| Formula | Symmetry | Method | Result |
|---|---|---|---|
| Rb2Ag2BaI6 | C2/m | r2SCAN+rVV10 | volume 46 Å³ per atom |
| VRu2Ir6 | C2/m | r²SCAN | quadrupole coupling size (Ru) 21.1 MHz; highest NQR line (Ru) 5.63 MHz |